Simulation summary

According to r2SCAN, Mn2BeAs2 [P42/nmc] has a cell volume of 179.0 Å³ and a number of formula units Z of 2.

At the r2SCAN level, Mg3Ti4Co4Cu3Sb7 [R3] shows a unit cell volume (hexagonal axes, 63 atoms) of 1123 Å³.

According to PBEsol, HfZrSe4 [I-4m2] has a conventional cell volume of 303.6 Å³, a number of formula units Z of 2 and a volume per atom of 25.30 Å³.

According to MS-B86bl, Ag2TiSe3 [Imm2] has a unit cell volume (12 atoms) of 314.9 Å³.

According to r2SCAN+rVV10, Cs6CdO4 [P63mc] has a cell volume V of 562.5 Å³ and a number of atoms in the cell of 22.

According to r2SCAN, RbCmO2 [R-3m] has a unit cell volume (hexagonal axes) of 220.9 Å³, a number of atoms in the cell of 12 and a volume per atom of 18.41 Å³.

At the GAM level, Mg2Zn2S3Se [Cmm2] shows a unit cell volume (16 atoms) of 365.3 Å³.

According to MACE-MPA-0 (machine-learned potential), BaSrZr2O6 [Fm-3m] has a unit-cell volume of 604.1 Å³, a number of atoms in the cell of 40 and a volume per atom of 15.10 Å³.

According to r2SCAN, L11 PtCu [R-3m] has a volume of the unit cell (hexagonal axes, Z = 3) of 81.92 Å³.

According to PBEsol, Ta5CuAl4 [P4/mmm] has a unit-cell volume (Z = 1) of 160.3 Å³ and a volume per atom of 16.03 Å³.

At the r2SCAN+rVV10 level, ZrSe2Cl12 [Fdd2] shows a unit cell volume of 3167 Å³ and a number of atoms in the cell of 120.

According to r2SCAN, AgScS2 [Fd-3m] has a volume of the unit cell (Z = 16) of 1242 Å³ and a volume per atom of 19.40 Å³.

According to PBE+U, Ba5MoV4O15 [Cmmm] has a conventional cell volume of 657.0 Å³ and a number of atoms in the cell of 50.

At the r2SCAN level, famatinite Cu3SbS4 [I-42m] shows a volume of the unit cell (Z = 2) of 309.9 Å³.

According to r2SCAN, Ti6SiN4 [Cmcm] has a unit-cell volume of 488.0 Å³ and a number of atoms in the cell of 44.

At the PBEsol level, WOs2Al [Fm-3m] shows a conventional cell volume of 228.5 Å³ and a number of atoms in the cell of 16.